Calculated properties

LDA run on ZrHfTi2O8 (space group Pm) finished: conventional cell volume = 219.8 Å³, number of formula units Z = 1, volume per atom = 18.32 Å³
PBEsol run on Sc2Ga3 (space group Immm) finished: volume of the conventional unit cell (Z = 2) = 184.9 Å³
PBEsol run on LaHf2Ir2 (space group I4/mmm) finished: cell volume V (Z = 2) = 218.8 Å³, volume per atom = 21.88 Å³
SCAN run on ZrAu2Al (space group Fm-3m) finished: unit cell volume = 281.9 Å³, number of formula units Z = 4, volume per atom = 17.62 Å³
HSE06 run on BeCdPb2Bi4 (space group I-4) finished: cell volume V = 568.3 Å³, number of formula units Z = 2
BEEF-vdW run on Ir3Al4 (space group C2/m) finished: unit-cell volume = 212.7 Å³, number of atoms in the cell = 14
PBEsol run on SrRu2O6 (space group P-31m) finished: unit-cell volume = 120.8 Å³, number of formula units Z = 1, volume per atom = 13.42 Å³
rVV10 run on VSeBr (space group P2_1/m) finished: conventional cell volume (Z = 2) = 141.0 Å³
MACE-MPA-0 (machine-learned potential) run on BaPbO2 (space group R-3m) finished: unit cell volume (hexagonal axes, 12 atoms) = 295.2 Å³
r2SCAN run on SrPdP2 (space group Cmcm) finished: volume of the conventional unit cell = 314.6 Å³, number of formula units Z = 4
SevenNet-l3i5 (machine-learned potential) run on wurtzite copper monobromide finished: conventional cell volume = 92.45 Å³, number of atoms in the cell = 4
PET-OMAD-S (machine-learned potential) run on HfSi3C4 (space group Amm2) finished: cell volume V = 187.4 Å³, number of formula units Z = 2
r²SCAN+rVV10 run on Cs3Rb3Se2S4 (space group P-62m) finished: conventional cell volume = 454.9 Å³, number of formula units Z = 1
PBEsol run on cubic boron monoarsenide finished: cell volume = 108.4 Å³, number of atoms in the cell = 8
r²SCAN+U run on Li2NiFeO4 (space group P2/m) finished: cell volume = 70.32 Å³, number of atoms in the cell = 8, volume per atom = 8.790 Å³
PBE+D3 run on tetragonal bismuthyl bromide finished: unit cell volume (6 atoms) = 128.5 Å³, volume per atom = 21.41 Å³
PBE run on MgSn2O5 (space group Cmcm) finished: conventional cell volume = 432.2 Å³, number of formula units Z = 4
PBE run on Cr3Co3GaAs2 (space group P-62m) finished: cell volume (Z = 1) = 117.6 Å³
r2SCAN run on Nb7Ni6 (space group R-3m) finished: unit cell volume (hexagonal axes, Z = 3) = 558.5 Å³
PET-OMAD-S (machine-learned potential) run on face-centered cubic iridium finished: conventional cell volume = 56.14 Å³, number of atoms in the cell = 4, volume per atom = 14.03 Å³
AM05 run on SrRhZn (space group P-6m2) finished: unit-cell volume (3 atoms) = 67.63 Å³
MACE-MPA-0 (machine-learned potential) run on BaCaTi2O6 (space group Fm-3m) finished: unit cell volume = 498.6 Å³, number of atoms in the cell = 40
rev-vdW-DF2 run on ZrSnPtS6 (space group P3m1) finished: conventional cell volume (9 atoms) = 191.7 Å³, volume per atom = 21.30 Å³
HSE06 run on CoNi2In3 (space group P4/mmm) finished: unit cell volume = 93.21 Å³, number of formula units Z = 1
r²SCAN+rVV10 run on CoNiZn2 (space group P4/mmm) finished: unit-cell volume (4 atoms) = 46.94 Å³
r2SCAN run on Ta2RuAu (space group P4/nmm) finished: cell volume (Z = 2) = 134.1 Å³
r2SCAN run on K2NaSb (space group P6_3/mmc) finished: cell volume V = 300.5 Å³, number of atoms in the cell = 8
PET-OMat-S (machine-learned potential) run on CuAl (space group Pm-3m) finished: conventional cell volume = 26.36 Å³, number of formula units Z = 1
PET-OMAD-S (machine-learned potential) run on ZrMo2AlN4 (space group P3m1) finished: conventional cell volume = 97.00 Å³, number of formula units Z = 1
PBEsol run on Li3Au8 (space group C2/m) finished: unit-cell volume = 351.2 Å³, number of formula units Z = 2
PBE run on SnSi5Ge6 (space group P-4m2) finished: volume of the unit cell = 278.8 Å³, number of formula units Z = 1, volume per atom = 23.23 Å³
PBE run on TlGaSeTe (space group C2) finished: unit-cell volume (16 atoms) = 500.1 Å³, volume per atom = 31.26 Å³